First-principles data

We ran r2SCAN on tetragonal Pd₄CuAgSn₂ in #129 (remark: doubtful) and found that its extinction coefficient at 589 nm is 2.581.